{"compound": "In5NAs3Sb", "space_group": "R3m", "method": "DFT-r2SCAN", "lowest optical phonon at the zone centre (negative if imaginary) [cm⁻¹]": 28.03}
{"compound": "C7H2BrF4NO", "space_group": "P-1", "method": "r2SCAN+rVV10", "electron mass (at 6° from a) [m_e]": 2.2, "electron mass (at 15° from the normal to the ab plane) [m_e]": 16, "electron mass (at 14° from b) [m_e]": 18}
{"compound": "Eu3SbN", "space_group": "Pm-3m", "method": "DFT-HSE06", "theoretical gap of one spin [eV]": 1.21}
{"compound": "Ta2PtSe6", "space_group": "C2/m", "method": "r2SCAN+rVV10", "mean Bader basin volume (Pt) [Å³]": 20.6, "mean Bader basin volume (Ta) [Å³]": 13.0, "mean Bader basin volume (Se) [Å³]": 25.7}
{"compound": "Al in place of Ge or Si at the interface of Si0.5Ge0.5 on Si(111)", "system": "0.65×10¹⁴ per cm²", "method": "DFT-r2SCAN", "remark": "the alloy is an ordered stand-in", "segregation energy (from the interior of Si) [eV]": -0.27, "segregation energy (from the interior of Si0.5Ge0.5) [eV]": 0.07}
{"compound": "Na2GaAlSn4", "space_group": "P2_1", "method": "DFT-HSE06", "theoretical band gap [eV]": 0.62}
{"compound": "Ag2W5S12", "space_group": "P2", "method": "DFT-HSE06", "theoretical band gap [eV]": 1.89}
{"compound": "Mg2Se3O8", "space_group": "C2/c", "method": "DFT-r2SCAN", "electrons per atom (filled shells, Se 4p)": 2.1, "band centre from the valence band top (filled shells, Se 4p) [eV]": -4.61, "electrons per atom (filled shells, O 2p)": 5.0, "band centre from the valence band top (filled shells, O 2p) [eV]": -2.53}